Calculations on BaAu4In2 (space group I4/mcm, tetragonal) with DFT-r2SCAN yield an E_form of -0.49 eV per atom.
With r²SCAN+rVV10, we obtain for C16H13Cl3N2O3S (space group P-1, triclinic) an E_form of -0.21 eV per atom.
With r²SCAN+rVV10, we obtain for Cs2Hf2CP2 (space group I4/mmm) an E_form of -0.78 eV per atom.
With DFT-PBEsol, we obtain for V2Se3 (space group P21/m, monoclinic) an E_form of -0.78 eV per atom.
With DFT-r2SCAN, we obtain for CaAlSbO (space group P63mc, hexagonal) an E_form of -1.82 eV per atom.
Calculations on MnFeSnSe3 (space group P4/nmm, tetragonal) with r²SCAN+rVV10 yield an E_form of -0.42 eV per atom.
Calculations on Mn3GeC (space group Pm-3m, cubic) with DFT-r2SCAN yield an E_form of -0.10 eV per atom.
Calculations on Ba6SiGeO2 (space group I-42m, tetragonal) with DFT-r2SCAN yield an E_form of -1.47 eV per atom.
Calculations on Ag2HgSiS4 (space group I-42m) with DFT-r2SCAN yield an E_form of -0.41 eV per atom.
With DFT-r2SCAN, we obtain for huntite-type YGa3(BO3)4 (space group R32) an E_form of -2.59 eV per atom.
With PET-OMAD-S (machine-learned potential), we obtain for YAuAgAl (space group F-43m) an E_form of -0.55 eV per atom.
Calculations on Y2RuZnB (space group P4/mmm, tetragonal) with DFT-r2SCAN yield an E_form of -0.34 eV per atom.